With r²SCAN, we obtain for Sr3CaCu4O8 in Pmmm, No. 47 (remark: has imaginary modes) a minimum phonon frequency (negative if imaginary) of -77 1/cm.
Calculations on La5Si3N9 in Cmce, No. 64 with r²SCAN (remark: has imaginary modes) yield a minimum phonon frequency (negative if imaginary) of -15 1/cm, a phonon cutoff frequency of 1110 1/cm and an ωLO,max at Γ of 1110 1/cm.
With r²SCAN+rVV10, we obtain for In3HfF7 in Cm, No. 8 (remark: has imaginary modes) a minimum phonon frequency (negative if imaginary) of -57 1/cm, a phonon cutoff frequency of 589 1/cm and an ωLO,max at Γ of 587 1/cm.
With r²SCAN+rVV10, we obtain for Ge3Te2Se in Pmmn, No. 59 (remark: has imaginary modes) a minimum phonon frequency (negative if imaginary) of -98 1/cm, a phonon cutoff frequency of 201 1/cm and an ωLO,max at Γ of 179 1/cm.
With r²SCAN, we obtain for BaPtF6 in R-3m, No. 166 (remark: has imaginary modes) a minimum phonon frequency (negative if imaginary) of -52 1/cm, a phonon cutoff frequency of 623 1/cm and an ωLO,max at Γ of 614 1/cm.
Calculations on NaUO2(BO3) in Pbcm, No. 57 with r²SCAN (remark: has imaginary modes) yield a minimum phonon frequency (negative if imaginary) of -42 1/cm, a phonon cutoff frequency of 1408 1/cm and an ωLO,max at Γ of 1408 1/cm.